Computed values

Formula & Space group & Theory & Result \\
\hline
CuGaSi2As4 & I-42m & r2SCAN & cell volume V (Z = 2) 336.8 Å³ \\
rhombohedral MgZr$_2$SnSe$_6$ & R3 & r²SCAN+rVV10 & unit cell volume (hexagonal axes, 30 atoms) 765.9 Å³ \\